Computed values

Compound & Theory & Shortest distance across [Å] \\
\hline
Pbcn W2C(010) on Fm-3m Au(111) & r²SCAN+rVV10 & 2.25 \\